DFT results

Formula; Symmetry; Method; Result
Mn2AuNiSb2; P-62m; SCAN; unit cell volume (Z = 3) 333.4 Å³
Cs2AgIn3Te6; C2/c; r2SCAN+rVV10; "cell volume V (Z = 8) 3816 Å³; volume per atom 39.75 Å³"
tetragonal Bi2Mg4N; I4/mmm, No. 139; PET-OMat-S (machine-learned potential); cell volume V (Z = 2) 293.8 Å³
rhombohedral LaCa3As3; R3c, No. 161; r2SCAN+rVV10; volume of the unit cell (hexagonal axes, 42 atoms) 1097 Å³
Sc4N2S3; C2/m; r2SCAN+rVV10; "conventional cell volume (Z = 2) 311.0 Å³; volume per atom 17.28 Å³"
triclinic Ga3Sb2As; P-1, No. 2; HSE06; cell volume V (Z = 2) 325.3 Å³
monoclinic Ga2Zn2Mn3; C2/m, No. 12; r2SCAN; "volume of the conventional unit cell 200.6 Å³; number of atoms in the cell 14"
monoclinic CuP2; P21/c, No. 14; PET-OMAD-S (machine-learned potential); "cell volume 187.2 Å³; number of formula units Z 4; volume per atom 15.60 Å³"
tetragonal PtLaBr; P4/nmm, No. 129; r2SCAN+rVV10; "conventional cell volume (Z = 2) 150.5 Å³; volume per atom 25.09 Å³"
trigonal BeCdSSe; P3m1, No. 156; MACE-MPA-0 (machine-learned potential); "cell volume V 85.87 Å³; number of atoms in the cell 4"
orthorhombic GaPt2Sc3; Immm, No. 71; PBEsol; cell volume (Z = 2) 219.6 Å³
orthorhombic Ta3ZrSi2; Fmm2, No. 42; PBEsol; "unit cell volume (Z = 4) 394.9 Å³; volume per atom 16.45 Å³"
tetragonal InZn4Cu5; P4/mmm, No. 123; MACE-MPA-0 (machine-learned potential); "unit cell volume 138.3 Å³; number of formula units Z 1; volume per atom 13.83 Å³"
YGa3N4; Pmm2; r2SCAN+D3(BJ); "volume of the unit cell 101.8 Å³; number of atoms in the cell 8"
ZnV2O4; Cm; r2SCAN+U; "unit-cell volume 299.9 Å³; number of formula units Z 4"
YBi2O4I; P4/mmm; r2SCAN+rVV10; unit cell volume (Z = 1) 145.4 Å³
CsCeCdSe3; Cmcm; vdW-DF3-opt2; cell volume (24 atoms) 778.3 Å³
orthorhombic Pd3Nb; Fmmm, No. 69; HSE06; "unit cell volume 242.0 Å³; number of atoms in the cell 16; volume per atom 15.12 Å³"
orthorhombic AgC4As3; Ima2, No. 46; rev-vdW-DF2; unit-cell volume (Z = 4) 566.4 Å³
cubic Si3As4; P-43m, No. 215; PBE; "unit-cell volume (Z = 1) 155.1 Å³; volume per atom 22.15 Å³"
Cs2TcBr4Cl; P4/mmm; r2SCAN+rVV10; conventional cell volume (8 atoms) 287.7 Å³
orthorhombic Ba4P2O; Cmce, No. 64; PBEsol; "unit cell volume 856.6 Å³; number of formula units Z 4"
tetragonal ThAs2; P4/nmm, No. 129; r2SCAN; cell volume (Z = 2) 145.4 Å³
half-Heusler PdScSb; -; PBE; "volume of the unit cell 259.7 Å³; number of formula units Z 4; volume per atom 21.64 Å³"
cubic Pd2La2O7; Fd-3m, No. 227; r2SCAN; "unit cell volume 1161 Å³; number of atoms in the cell 88"
tetragonal NiIr2W; P4/mmm, No. 123; PBEsol; "unit cell volume 54.25 Å³; number of formula units Z 1"
triclinic OsZn16Si15N32; P1, No. 1; r2SCANh; "unit cell volume (64 atoms) 663.0 Å³; volume per atom 10.36 Å³"
Ba2Hg3Ga; Pmm2; r2SCAN; "conventional cell volume 187.1 Å³; number of atoms in the cell 6; volume per atom 31.19 Å³"
monoclinic ZrU2Tl2Se6; C2/m, No. 12; r2SCAN+rVV10; "unit cell volume (Z = 2) 668.4 Å³; volume per atom 30.38 Å³"
orthorhombic IrYGe2; Cmcm, No. 63; PBEsol; "cell volume (Z = 4) 304.2 Å³; volume per atom 19.01 Å³"
Li8B7; P-6m2; PBE; "cell volume V 151.8 Å³; number of atoms in the cell 15; volume per atom 10.12 Å³"
rhombohedral MoWTaN3; R3, No. 146; rev-vdW-DF2; "cell volume V (hexagonal axes) 186.8 Å³; number of formula units Z 3"